DFT results

## Na3YCu2Se4 (space group Pmma, orthorhombic)
HSE06 results
calculated direct band gap: 1.65 eV
mass per unit volume: 4.65 g cm⁻³

## CsVI3 (space group P63/mmc)
r²SCAN+U+rVV10 results
calculated direct band gap: 2.84 eV